scheelite-type BaMoO4 (I41/a), gap: HSE06 | the Bethe-Salpeter equation (on r²SCAN's bands, from HSE06's gap) | photon energy of the first bright exciton (counted from HSE06's gap) 3.77 eV